Calculated properties

r2SCAN + SOC gives Na2Se2 in P63/mmc (remark: The undoped crystal's own electrons and holes change the coefficient by 10 μV/K or more up to 10¹⁸ per cm³ at 600 K and up to 10¹⁹ at 900 K, and the second set's often at heavier doping and lower temperature too. Those values, of which some even have their sign reversed, hang on the gap, and on giving electrons and holes the same relaxation time. r2SCAN usually makes a gap too narrow. HSE06 gives these bands a gap of 1.27 eV) a undoped carriers of each sign (600 K) of 4.2e+16 per cm³ and a undoped carriers of each sign (900 K) of 1e+18 per cm³.
r2SCAN + SOC gives LiYbSb in Pnma (remark: The undoped crystal's own electrons and holes change the coefficient by 10 μV/K or more up to 10²¹ per cm³ at 300 K, up to 10²¹ at 600 K and up to 10²¹ at 900 K, and the second set's often at heavier doping and lower temperature too. Those values, of which some even have their sign reversed, hang on the overlap, and on giving electrons and holes the same relaxation time. r2SCAN can close a real gap; The holes are so heavy that they may hop rather than move in bands, which the calculation assumes) a undoped carriers of each sign (300 K) of 7.1e+20 per cm³, a undoped carriers of each sign (600 K) of 1.5e+21 per cm³ and a undoped carriers of each sign (900 K) of 2.3e+21 per cm³.
r2SCAN + SOC gives Bi₂Se₂S in R3̄m (remark: The undoped crystal's own electrons and holes change the coefficient by 10 μV/K or more up to 10¹⁸ per cm³ at 300 K, up to 10¹⁹ at 600 K and up to 10²⁰ at 900 K, and the second set's often at heavier doping and lower temperature too. Those values, of which some even have their sign reversed, hang on the gap, and on giving electrons and holes the same relaxation time. r2SCAN usually makes a gap too narrow. HSE06 gives these bands a gap of 0.13 eV) a undoped carriers of each sign (300 K) of 3.8e+17 per cm³, a undoped carriers of each sign (600 K) of 3.3e+18 per cm³ and a undoped carriers of each sign (900 K) of 1.3e+19 per cm³.
HSE06 + SOC predicts that AgHg₂GaS₄ in I4̄2m has a undoped carriers of each sign (900 K) of 2.7e+16 per cm³.
HSE06 + SOC gives W2MoS6 in P3m1 a undoped carriers of each sign (900 K) of 2e+16 per cm³.
HSE06 + SOC predicts that Ba₄AsPO in Cmcm has a undoped carriers of each sign (600 K) of 2.6e+14 per cm³ and a undoped carriers of each sign (900 K) of 3.1e+16 per cm³.
HSE06 + SOC predicts that CaZnSbF in P4/nmm has a undoped carriers of each sign (600 K) of 2.4e+16 per cm³ and a undoped carriers of each sign (900 K) of 5.7e+17 per cm³.
r2SCAN + SOC gives Hg4SeS3 in Pmn21 (remark: The undoped crystal's own electrons and holes change the coefficient by 10 μV/K or more up to 10¹⁹ per cm³ at 300 K, up to 10²⁰ at 600 K and up to 10²⁰ at 900 K, and the second set's often at heavier doping and lower temperature too. Those values, of which some even have their sign reversed, hang on the overlap, and on giving electrons and holes the same relaxation time. r2SCAN can close a real gap) a undoped carriers of each sign (300 K) of 1.8e+18 per cm³, a undoped carriers of each sign (600 K) of 6.1e+18 per cm³ and a undoped carriers of each sign (900 K) of 1.4e+19 per cm³.
r2SCAN + SOC predicts that ZrPtSi in Pnma (remark: The undoped crystal's own electrons and holes change the coefficient by 10 μV/K or more up to 10²¹ per cm³ at 300 K, up to 10²¹ at 600 K and up to 10²¹ at 900 K, and the second set's often at heavier doping and lower temperature too. Those values, of which some even have their sign reversed, hang on the overlap, and on giving electrons and holes the same relaxation time. HSE06 gives these bands no gap) has a undoped carriers of each sign (300 K) of 1.4e+20 per cm³, a undoped carriers of each sign (600 K) of 2.4e+20 per cm³ and a undoped carriers of each sign (900 K) of 4.1e+20 per cm³.
r2SCAN + SOC predicts that tantalum(IV) oxide in Pbca (remark: The undoped crystal's own electrons and holes change the coefficient by 10 μV/K or more up to 10²¹ per cm³ at 300 K, up to 10²¹ at 600 K and up to 10²¹ at 900 K, and the second set's often at heavier doping and lower temperature too. Those values, of which some even have their sign reversed, hang on the overlap, and on giving electrons and holes the same relaxation time. r2SCAN can close a real gap) has a undoped carriers of each sign (300 K) of 5.3e+19 per cm³, a undoped carriers of each sign (600 K) of 1.6e+20 per cm³ and a undoped carriers of each sign (900 K) of 2.9e+20 per cm³.
r2SCAN + SOC predicts that In₃GaP₄ in P4̄3m has a undoped carriers of each sign (900 K) of 1.6e+16 per cm³.
HSE06 + SOC gives Ag2GeTe2S in Cmc21 a undoped carriers of each sign (600 K) of 7.1e+16 per cm³ and a undoped carriers of each sign (900 K) of 1.4e+18 per cm³.
r2SCAN + SOC predicts that cubic Ca₃AsN (remark: The undoped crystal's own electrons and holes change the coefficient by 10 μV/K or more up to 10¹⁸ per cm³ at 900 K, and the second set's often at heavier doping and lower temperature too. Those values hang on the gap, and on giving electrons and holes the same relaxation time. r2SCAN usually makes a gap too narrow. HSE06 gives these bands a gap of 1.44 eV) has a undoped carriers of each sign (600 K) of 1.6e+15 per cm³ and a undoped carriers of each sign (900 K) of 9.3e+16 per cm³.
r2SCAN + SOC gives Ag₃P₁₁ in Cm (remark: The undoped crystal's own electrons and holes change the coefficient by 10 μV/K or more up to 10¹⁸ per cm³ at 900 K, and the second set's often at heavier doping and lower temperature too. Those values hang on the gap, and on giving electrons and holes the same relaxation time. r2SCAN usually makes a gap too narrow. HSE06 gives these bands a gap of 1.44 eV) a undoped carriers of each sign (600 K) of 5.7e+15 per cm³ and a undoped carriers of each sign (900 K) of 2.7e+17 per cm³.